1. SnTiSi2O8 [P3]: rigid-ion Morse (force field) unit cell volume (Z = 1) 234.1 Å³
2. Cu2La2O5 [Pbam]: r2SCAN+D3(BJ) unit-cell volume (Z = 2) 219.4 Å³
3. titanium(IV) phosphide (Ti3P4) [Pnma]: HSE12 volume of the conventional unit cell (28 atoms) 443.5 Å³
4. CaF2-type cobalt disilicide: PW91 conventional cell volume 154.1 Å³, number of formula units Z 4
5. W4MgCa3O16 [C2]: PBEsol unit cell volume (Z = 2) 594.8 Å³, volume per atom 12.39 Å³
6. LiZnSeH [R-3m]: r2SCAN cell volume V (hexagonal axes, 24 atoms) 385.2 Å³
7. L12 Au3Pd: PBEsol unit cell volume 65.26 Å³, number of formula units Z 1
8. TaVO4 [I41md]: HSE06 volume of the conventional unit cell (24 atoms) 265.0 Å³